First-principles data

| formula | symmetry | theory | result |
|---|---|---|---|
| WAlB | Cmcm | DFT-r2SCAN | root-mean-square displacement of W along one axis at 298 K 0.045 Å; root-mean-square displacement of Al along one axis at 298 K 0.064 Å; root-mean-square displacement of B along one axis at 298 K 0.063 Å |
| half-Heusler LuNiBi | F-43m | DFT-r2SCAN | root-mean-square displacement of Lu along one axis at 298 K 0.074 Å; root-mean-square displacement of Ni along one axis at 298 K 0.081 Å; root-mean-square displacement of Bi along one axis at 298 K 0.071 Å |